Simulation summary

At the HSE12 level, an Ag_Ni center in NiP2 (Pnnm, no. 58) (25% Ag-doped) shows a density of states within about 0.4 eV of the Fermi energy of 0.242 states/eV per atom.
At the HSE06 level, the (100) surface of LuVO3 (Pnma) (5.5 Å film) shows a surface EA of 2.6 eV.
According to r²SCAN+rVV10, amorphous Hf58Si29Ti13 oxide (remark: a learned potential made the glass; this method failed its lab check; its conductivities tend to be low) has an Allen–Feldman thermal conductivity κAF at T = 100 K of 0.344 W m-1 K-1, an Allen–Feldman thermal conductivity κAF at T = 150 K of 0.474 W m-1 K-1, an Allen–Feldman thermal conductivity κAF at T = 200 K of 0.572 W m-1 K-1, an Allen–Feldman thermal conductivity κAF at T = 250 K of 0.645 W m-1 K-1, an Allen–Feldman thermal conductivity κAF at T = 400 K of 0.771 W m-1 K-1 and an Allen–Feldman thermal conductivity κAF at T = 500 K of 0.813 W m-1 K-1.
At the r²SCAN+rVV10 level, Ga2Te5 (I4/m, no. 87) shows a heat capacity per unit mass at 300 K of 0.219 kJ/(kg K).
According to r²SCAN+SOC, MgCuRbTe2 (Cmme, no. 67) has a r2SCAN band gap with spin-orbit coupling of 2.28 eV.
According to r²SCAN+SOC, Cr2Se3 (C2/m) has a magnetocrystalline anisotropy energy per unit volume of 0.57 MJ/m³, a κ (magnetic hardness) of 1.21, a theoretical (BH)_max of 97 kJ/m³ and a net spin magnetization of 0.70 T.
According to HSE06, Fr2Cu3FeF12 (C2/m) has a theoretical electronic band gap of 0.0 eV.
According to r²SCAN shifted to the HSE06 gap, Li2AgP2O7 (C2/c) has an index of refraction for b-polarized light (589 nm) of 1.76, a refractive index n for 589 nm light polarised nearly normal to the b–c plane of 1.79 and a refractive index (589 nm, 7° from c) of 1.89.
According to r²SCAN+rVV10, ErOCl (R-3m, no. 166) has an in-plane (ab) electron effective mass of 0.85 mₑ.
At the r2SCAN level, Sn4RhSr (Cmcm, no. 63) shows an ε2 at 3 eV excluding the intraband (Drude) term of 13 and an ε2 at 5 eV excluding the intraband (Drude) term of 6.2.
According to r2SCAN, a (10-1) slab of RuCr3O6 (C2, no. 5) has a surface energy γ of 1.6 J/m2.
According to r²SCAN+rVV10, ReCl2F6 (Pc, no. 7) has a m(Re) of 0.43 μ_B.
At the EV93 level, ordered Ba0.5Sr0.5Bi2O4 (Cm, no. 8) shows an average electronic part of the relative permittivity of 4.761 and a mean long-wavelength refractive index of 2.182.
According to r2SCAN, Co2ZrY2 (Immm, no. 71) has a partial DOS of Y 4d states at EF per eV and Y atom of 0.61, a partial DOS of Zr 4d states at EF per eV and Zr atom of 0.91 and a partial DOS of Co 3d states at EF per eV and Co atom of 0.71.
At the r2SCAN level, Fe2Ca2As2N (C2/m, no. 12) shows a stiffness coefficient c46 of 0.3 GPa.
At the r2SCAN level, InCa3 (P6_3/mmc, no. 194) shows a ħω_p (intraband, unscreened) of 1.53 eV, a lowest volume plasmon energy Ep of 9.97 eV, a localised surface plasmon Q factor (−ε1/ε2) for 633 nm light of 0.34, a solar absorptance of an opaque sample of 45 %, a visible light transmittance of a 10 nm film of 35 % and a width of the energy range where the principal components of Re ε differ in sign of 0.00 eV.
At the r2SCAN level, La3Ni4In7 (C2/m) shows an average volume per atom of 22 Å3/atom.
According to r2SCAN, CdNi (Fd-3m, no. 227) has a Re(ε) at 633 nm of -11 and an imaginary part of the relative permittivity at 633 nm of 17.
At the r2SCAN level, Sn4Pd3NiLa2 (P-4m2, no. 115) shows a size of the Ni NMR quadrupolar coupling CQ of 0.422 MHz and a highest zero-field quadrupole resonance frequency of the Ni nuclei of 0.211 MHz.
At the r²SCAN+rVV10 level, cubic AlAs(100) with a tetragonal HfO2(001) overlayer shows a work of separation of 1.48 J/m2, a shortest nearest-neighbor distance across the interface of 1.79 Å and an interface dipole potential step ΔV of -1.57 eV.
According to r²SCAN+SOC, AuMoV2 (P4/nmm, no. 129) has an orbital moment per Au atom (M ∥ a) of 0.002 μ_B.
At the HSE06+SOC level, CB electrons in BiYTeO6 (P-31c, no. 163) shows a Seebeck coefficient at 600 K and a carrier concentration of 1e+18 cm⁻³ of -620 uV/K, a Seebeck coefficient at 600 K and a carrier concentration of 1e+19 cm⁻³ of -425 uV/K, a Seebeck coefficient at 600 K and a carrier concentration of 1e+20 cm⁻³ of -250 uV/K and a Seebeck coefficient at 600 K and a carrier concentration of 1e+21 cm⁻³ of -111 uV/K.
At the r2SCAN level, Ti5CN4 (R-3m) (remark: metallic, and in good metals electrons carry most of the heat) shows a κe (Wiedemann–Franz, 300 K) of 38 W m-1 K-1, a Pugh ratio (K/G) of 1.41, a longitudinal speed of sound of 10.3 km/s, a transverse sound velocity of 6.21 km/s, a mean sound speed of 6.87 km/s, a Debye temperature (ΘD) of 962 K and a minimal lattice thermal conductivity (k_min) of 2.8 W m-1 K-1.
According to r2SCAN, Rh5Hf (Cmmm, no. 65) has an average volume per atom of 15 Å3/atom.
At the DD-RSH-CAM level, an Al_Zr center in ordered Zr0.5Ti0.5O2 (P2/c, no. 13) shows a (+/0) thermodynamic transition level above the valence band edge of 1.19 eV, a donor ionization energy (+/0) of 4.44 eV, an acceptor ionization energy (0/-) of 1.43 eV and a (0/-) thermodynamic transition level below the conduction band edge of 4.20 eV.
At the r²SCAN shifted to the HSE06 gap+SOC level, NpLaLi2O6 (R-3, no. 148) shows a direct optical absorption onset E_onset at 1 μm⁻¹ of 2.91 eV, a theoretical absorption threshold measured from the band-gap energy of 0.03 eV, a direct optical absorption onset E_onset at 10 μm⁻¹ of 4.14 eV, an α_dir(589 nm) of 0.00 per μm and a η_max of an ideal 0.5 μm thick solar cell (direct transitions only) of 5.3 %.
According to r2SCAN, the (211) surface of Ba8HfTi7O24 (I4mm) has a surface energy γ of 1.3 J/m2.
According to r²SCAN+SOC, CaLaO4B (Pnma, no. 62) has a spin splitting ΔEVB of 0.00 meV, a spin-splitting coefficient αVB of 0.00 eV Å, a CB spin splitting of 0.00 meV and a conduction-band spin-splitting coefficient α of 0.00 eV Å.
At the r²SCAN+SOC level, CB electrons in wurtzite GaAs (P6_3mc, no. 186) shows a maximum power factor per unit relaxation time (PF/τ) for Seebeck magnitudes ≥ 100 μV/K at 300 K of 3.0 ×10¹⁰ W/(m K² s) and a maximum power factor per unit relaxation time (PF/τ) for Seebeck magnitudes ≥ 100 μV/K at 600 K of 60 ×10¹⁰ W/(m K² s).
According to r²SCAN+SOC, ZrFeTe (F-43m, no. 216) (remark: The undoped crystal's own electrons and holes change the coefficient by 10 μV/K or more up to 10¹⁸ per cm³ at 900 K, and the second set's often at heavier doping and lower temperature too. Those values hang on the gap, and on giving electrons and holes the same relaxation time. r2SCAN usually makes a gap too narrow. HSE06 gives these bands a gap of 1.77 eV) has a thermoelectric power of the undoped crystal at 900 K with density-of-states scattering of 396 uV/K.
At the r2SCAN level, AuIrLa4 (P2_1/m, no. 11) shows a stiffness coefficient c11 of 59.2 GPa, a stiffness coefficient c12 of 29.5 GPa, a stiffness coefficient c13 of 39.1 GPa, a stiffness coefficient c22 of 52.6 GPa, a stiffness coefficient c23 of 32.4 GPa and a stiffness coefficient c33 of 92.5 GPa.
At the r2SCAN level, a (10-11) slab of TiAs (P6_3/mmc, no. 194) (terminated by a half layer of As, with As and Ti beneath) shows a mean of the two principal surface stresses (tension positive) of 0.7 N/m.